DFT results

ScCu2 (I4/mmm) was studied in linear response in r2SCAN, where its electron-phonon mass enhancement parameter λ at the r2SCAN level equals 0.23.